- a-Ge19As14Te32.2Se34.8: HSE06 hybrid DFT (remark: a learned potential made the glass) calculated gap without tail states 1.683 eV